First-principles data

formula & space group & system & functional & remark & result \\
\hline
ScCl$_{4}$ & C2/m, #12 & - & r²SCAN+rVV10 & - & energy above hull 36 meV/atom; cohesive energy 3.91 eV/atom; density 2.05 g/cm³ \\
W2O3(PO4)2 & P21/m & - & r²SCAN & - & cohesive energy with spin-orbit coupling 5.85 eV/atom \\
AsSeS & C2/m, #12 & - & r²SCAN with spin–orbit coupling & The undoped crystal's own electrons and holes change the coefficient by 10 μV/K or more up to 10¹⁹ per cm³ at 600 K and up to 10²⁰ at 900 K, and the second set's often at heavier doping and lower temperature too. Those values, of which some even have their sign reversed, hang on the gap, and on giving electrons and holes the same relaxation time. r2SCAN usually makes a gap too narrow. HSE06 gives these bands a gap of 0.69 eV & undoped conductivity over relaxation time (300 K) 0.0050 ×10¹⁸ per Ω m s; undoped conductivity over relaxation time (600 K) 0.41 ×10¹⁸ per Ω m s; undoped conductivity over relaxation time (900 K) 2.2 ×10¹⁸ per Ω m s \\
LiBeN & P21/c & (001) surface, 4.7 Å film & PBEsol & - & calculated band gap 1.04 eV \\
InZnRbCl$_{6}$ & P312, #149 & - & PBEsol+D3 & doubtful & hole mass (harmonic mean over directions) 3.284 m_e \\
ZnSr$_{3}$N$_{2}$O & P4/mmm, #123 & - & r²SCAN & - & mean lattice thermal conductivity at 300 K 5.766 W/(m K); lattice thermal conductivity across the c axis at 300 K 5.870 W/(m K); lattice thermal conductivity along the c axis at 300 K 5.559 W/(m K); mean lattice thermal conductivity at 300 K with a single isotope of each element 5.867 W/(m K) \\
CdAs$_{2}$ (cadmium diarsenide) & I4$_{1}$22, #98 & Cd 3d5/2 & HSE06 & - & binding energy from the valence band top 402.17 eV \\
Fe$_{3}$Mn$_{2}$ & Fmmm, #69 & under 12 GPa & mBEEF & - & calculated band gap 0.00 eV \\